Ga2Mg2S3Se2 (No. 164) by r2SCAN meta-GGA -> net magnetic moment 0.00 μB per formula unit
β-lead(II) tellurite by r2SCAN meta-GGA -> net magnetic moment 0.00 μB per formula unit
ScTh2PN2S (R3m) by r2SCAN meta-GGA -> net magnetic moment 0.00 μB per formula unit
C2O2RbZr3 (No. 166) by GGA-PBEsol -> net magnetic moment 0.00 μB per formula unit
Al7O3N5 (R3m) by r2SCAN meta-GGA -> net magnetic moment 0.00 μB per formula unit
CrCu3La2P4 (No. 115) by WC (remark: another spin order may be lower) -> net magnetic moment 3.98 μB per formula unit
HgLaNaSe3 (No. 160) by r2SCAN+rVV10 -> net magnetic moment 0.00 μB per formula unit
Mg3Bi2 (R-3) by r2SCAN meta-GGA -> net magnetic moment 0.00 μB per formula unit
TiV4Al2C3 (R-3m) by r2SCAN meta-GGA -> net magnetic moment 0.00 μB per formula unit
IrPRu (No. 129) by r2SCAN meta-GGA -> net magnetic moment 0.00 μB per formula unit
Co2RuSc3Sn3 (No. 189) by r2SCAN meta-GGA (remark: other calculations of this phase find no net moment) -> net magnetic moment 0.86 μB per formula unit
beryllium carbonate (No. 152) by GGA-PBE -> net magnetic moment 0.00 μB per formula unit
Al2NbO5 (P63/mmc) by r2SCAN meta-GGA -> net magnetic moment 0.1 μB per formula unit
NiZn3 (Fm-3m) by r2SCAN meta-GGA -> net magnetic moment 0.00 μB per formula unit
CoLaO6Te (No. 163) by GGA-PBE -> net magnetic moment 0.00 μB per formula unit
H6IrMgNa (No. 216) by r2SCAN meta-GGA -> net magnetic moment 0.00 μB per formula unit
MnNi3 (No. 194) by AM05 -> net magnetic moment 4.57 μB per formula unit
AgF6Fr3 (No. 12) by r2SCAN meta-GGA -> net magnetic moment 0.00 μB per formula unit
AgAl6Co (No. 160) by GGA-PBEsol (remark: another spin order may be lower) -> net magnetic moment 0.77 μB per formula unit
Ca5Ir2O12Sr (No. 1) by mTASK (remark: another spin order may be lower) -> net magnetic moment 6.0 μB per formula unit
Ca3Ga2O12Sn3 (No. 142) by r2SCAN meta-GGA -> net magnetic moment 0.00 μB per formula unit
Br4EuZn (No. 88) by PBE+U (remark: another spin order may be lower) -> net magnetic moment 7.00 μB per formula unit
Ni3PdPt (No. 44) by mBEEF (remark: another spin order may be lower) -> net magnetic moment 3.08 μB per formula unit
BeTe2Zn (No. 65) by r2SCAN+rVV10 -> net magnetic moment 0.00 μB per formula unit